First-principles data

r2SCAN with HSE06 band edges gives Al on Mg's site in MgBeSn2P4 (I-4) a transition level above valence band (+1/0) of 1.85 eV and a transition level below conduction band (+1/0) of 0.03 eV.
HSE predicts that F_i in SrZrF6 (strontium hexafluorozirconate) (Cmme, orthorhombic) has a transition level above valence band (+1/0) of 0.32 eV, a transition level below conduction band (+1/0) of 8.40 eV, a transition level above valence band (0/-1) of 2.88 eV and a transition level below conduction band (0/-1) of 5.84 eV.